DFT results

Within DFT (PBEsol), monoclinic BaGe3Te4 (No. 6) (+0.75% (100) biaxial strain) (remark: doubtful) is found to have a hole effective mass m_h* harmonically averaged over directions of 0.201 m_0. Pt3Bi4 (C2/m) was studied in r2SCAN+rVV10, where its avg. Bader vol. (Pt) equals 23.0 Å3 and its avg. Bader vol. (Bi) equals 25.7 Å3.